SrCa3Bi6 (C2) by PBEsol => volume of the unit cell 641.9 Å³, number of formula units Z 2, volume per atom 32.10 Å³